Q: What does r²SCAN+rVV10 give for C9H9Cl3 in P-1, #2?
A: The gap slope with pressure is -10.1 meV/GPa, the calculated gap slope with log volume is 0.13 eV, the calculated least direct gap slope with log volume is 1.53 eV and the hydrostatic bulk modulus is 12.6 GPa.